| Crystal | Symmetry | Functional | Imaginary part of the interband dielectric function at 0.5 eV | Imaginary part of the interband dielectric function at 0.75 eV | Imaginary part of the interband dielectric function at 1 eV | Imaginary part of the interband dielectric function at 1.25 eV | Imaginary part of the interband dielectric function at 1.5 eV | Imaginary part of the interband dielectric function at 2 eV |
|---|---|---|---|---|---|---|---|---|
| YMg3Cu2 | P63/mmc | DFT-r2SCAN | 80 | 45 | 53 | 35 | 19 | 11 |